Computed values

Compound & Space group & Method & Result \\
\hline
orthorhombic Fe3 Zn1 & Cmmm & DFT-r2SCAN & volume of the unit cell (8 atoms) 97.52 Å³ \\
orthorhombic Cu2 Se4 W1 & Pma2 & r²SCAN+D4 & volume of the unit cell (14 atoms) 339.8 Å³ \\
SrB2O4 & C2 & DFT-PBE & unit cell volume 178.4 Å³; number of formula units Z 2 \\
monoclinic Bi2 Li3 Sn2 & C2/m & DFT-PBEsol & volume of the unit cell 324.1 Å³; number of formula units Z 2 \\